Simulation summary

* SnSi₂O₆ (C222, no. 21): TPSSh (remark: doubtful: it includes the strain energy of another functional's geometry) ΔH_mix relative to SiO₂ (P6222) and SnO₂ (P6222) 3.634 meV/atom